Compound, Space group, Functional, Result
SrCdMn2F8, No. 65, r2SCAN+U, field gradient Vzz (Sr) 4.39 ×10²¹ V/m²; field gradient's asymmetry (Sr) 0.17; quadrupole coupling size (Sr) 32.4 MHz; highest NQR line (Sr) 5.39 MHz; field gradient Vzz (Cd) 0.96 ×10²¹ V/m²; field gradient's asymmetry (Cd) 0.61
Y2FeIn3, No. 194, r2SCAN, field gradient Vzz (Y) 3.09 ×10²¹ V/m²; field gradient's asymmetry (Y) 0.14; field gradient Vzz (Fe) -4.58 ×10²¹ V/m²; field gradient's asymmetry (Fe) 0.07; field gradient Vzz (In) -12.4 ×10²¹ V/m²; field gradient's asymmetry (In) 0.53